Calculated properties

According to r2SCAN+rVV10, PtTeCl₂ in P1̄, No. 2 has a unit-cell volume of 196.1 Å³, a number of atoms in the cell of 8 and a volume per atom of 24.51 Å³.